{"compound": "TiAl(110) [P4/mmm] covered by SrF₂(110) [Fm3̄m]", "method": "r2SCAN+rVV10", "remark": "this method missed its lab check", "optical dielectric constant of the film along the surface normal": 2.18}